Simulation summary

The (100) surface plane of Ga5P2AsSb2 (Imm2) (8.1 Å thin film) was studied in SG4 (remark: doubtful: it includes the strain energy of another functional's geometry), where its surface energy γ equals 0.6 J m⁻².
The (10-11) surface plane of CsMnH3 (R-3m) was studied in r2SCAN, where its surface energy γ equals 0.3 J m⁻².
The (010) surface plane of MnFe5Al6 (Cmmm) (6.1 Å thin film) was studied in SevenNet-0 (machine-learned potential), where its surface energy γ equals 1.7 J m⁻².
The (110) surface plane of Zn4O3S (I-42m) was studied in r2SCAN+rVV10, where its surface energy γ equals 1.0 J m⁻².